Computed values

| compound | space group | functional | remark | result |
|---|---|---|---|---|
| Sn$_{2}$WO$_{7}$ (tin tungsten oxide) | P$\bar{1}$, No. 2 | r2SCAN+rVV10 | - | unit cell volume 235.6 Å³; number of formula units Z 2 |
| Mg-Pd-Ni-In compound MgPdNiIn | F$\bar{4}$3m, No. 216 | LAK | - | volume of the unit cell 262.6 Å³; number of atoms in the cell 16 |
| LiRuF4 | P21/c | DFT (r2SCAN) | - | volume of the unit cell 133.6 Å³; number of formula units Z 2 |
| VMn | Pm-3m | DFT-PBE | - | unit cell volume (2 atoms) 23.85 Å³; volume per atom 11.93 Å³ |
| N$_{4}$PY$_{3}$ | R3m, No. 160 | DFT (r2SCAN) | - | cell volume V (hexagonal axes) 327.1 Å³; number of atoms in the cell 24 |
| FMg$_{6}$NSi$_{2}$ | Fm$\bar{3}$m, No. 225 | PBEsol+U | - | volume of the unit cell (40 atoms) 619.7 Å³ |
| Cl$_{4}$F$_{2}$K$_{2}$Pa | C2/m, No. 12 | r2SCAN+rVV10 | - | volume of the unit cell (18 atoms) 448.6 Å³ |
| CrCs$_{8}$FN$_{9}$O$_{5}$ | P1, No. 1 | r2SCAN+rVV10 | - | volume of the unit cell (Z = 1) 551.8 Å³ |
| Ba5Ca3 | P4/mmm | DFT (r2SCAN) | - | volume of the conventional unit cell (8 atoms) 464.2 Å³; volume per atom 58.02 Å³ |
| B$_{4}$Mo$_{2}$PSc | P$\bar{6}$m2, No. 187 | DFT (r2SCAN) | - | volume of the conventional unit cell (8 atoms) 83.76 Å³ |
| double perovskite cesium sodium iron chloride | Fm$\bar{3}$m, No. 225 | r2SCAN+rVV10 | - | unit cell volume (Z = 4) 1078 Å³; volume per atom 26.96 Å³ |
| BiPW | Pmn2$_{1}$, No. 31 | DFT-PBE | - | unit cell volume 128.2 Å³; number of atoms in the cell 6 |
| HfTi$_{2}$S$_{6}$ (hafnium titanium sulfide) | R$\bar{3}$, No. 148 | optB88-vdW | - | cell volume V (hexagonal axes) 553.5 Å³; number of formula units Z 3 |
| Ni-Ag-Cu-In compound NiAgCu$_{2}$In$_{2}$ | P$\bar{6}$m2, No. 187 | DFT-PBE | - | volume of the unit cell 98.32 Å³; number of atoms in the cell 6; volume per atom 16.39 Å³ |
| simple cubic Ge | Pm-3m | optB88-vdW | - | unit cell volume (1 atom) 20.87 Å³; volume per atom 20.87 Å³ |
| LiCu$_{2}$Ge (lithium copper germanide) | Fm$\bar{3}$m, No. 225 | DFT-PBEsol | - | cell volume (Z = 4) 196.4 Å³; volume per atom 12.27 Å³ |
| Pt-Ni-Au compound Pt$_{4}$NiAu | P4/mmm, No. 123 | r2SCAN-L | - | cell volume 91.81 Å³; number of formula units Z 1; volume per atom 15.30 Å³ |
| MoS2 | P-6m2 | GFN1-xTB (tight binding) | doubtful: it relaxed to a cell whose proportions differ from the given one's by over 8% | cell volume V 164.9 Å³; number of formula units Z 3 |
| Hf3Ru4Ge4 | Immm | PET-OMAD-S (machine-learned potential) | - | unit cell volume (22 atoms) 352.3 Å³ |
| ClI$_{4}$Nb | I4, No. 79 | r2SCAN+rVV10 | - | unit cell volume 460.6 Å³; number of atoms in the cell 12; volume per atom 38.38 Å³ |
| Al$_{4}$GeSb$_{2}$Te | I$\bar{4}$2m, No. 121 | HISS+SOC | - | volume of the unit cell 444.4 Å³; number of formula units Z 2 |
| C$_{6}$H$_{10}$Cl$_{4}$N$_{4}$Ni | P$\bar{1}$, No. 2 | r2SCAN+rVV10 | - | cell volume 294.3 Å³; number of atoms in the cell 25; volume per atom 11.77 Å³ |
| Pt$_{2}$VO$_{6}$ (platinum vanadium oxide) | P4$_{2}$/mnm, No. 136 | r2SCAN+U | - | unit cell volume 189.2 Å³; number of atoms in the cell 18 |
| NaMnP (sodium manganese phosphide) | P4/nmm, No. 129 | DFT (r2SCAN) | doubtful | unit cell volume (6 atoms) 101.7 Å³ |
| PtSSe | P63mc | PBE+D3(BJ) | - | unit cell volume (Z = 2) 118.0 Å³; volume per atom 19.66 Å³ |
| Hf2N2O | C2/m | SevenNet-l3i5 (machine-learned potential) | - | unit cell volume (Z = 4) 271.9 Å³ |
| Zn2TiMoN4 | P63/mmc | DFT (r2SCAN) | - | volume of the conventional unit cell 185.4 Å³; number of formula units Z 2; volume per atom 11.59 Å³ |
| Al3PNSb | P3m1 | PET-OMat-S (machine-learned potential) | - | cell volume V 116.4 Å³; number of atoms in the cell 6 |
| orthorhombic Fe4Eu2P3As | #38 | PBE+U | - | unit cell volume (20 atoms) 329.4 Å³ |
| Nb$_{2}$AuC (niobium gold carbide) | R3m, No. 160 | DFT (r2SCAN) | - | unit cell volume (hexagonal axes, 12 atoms) 179.5 Å³ |
| Au-Sn compound AuSn$_{2}$ | Fm$\bar{3}$m, No. 225 | rSCAN | - | cell volume V (12 atoms) 305.7 Å³ |
| zincblende titanium(IV) carbide | F$\bar{4}$3m, No. 216 | DFT-PBEsol | - | unit cell volume 102.9 Å³; number of atoms in the cell 8 |